DFT results

compound; symmetry; functional; V/N [Å³/atom]
hexagonal InCdSb; P6₃mc, no. 186; PBEsol; 26.8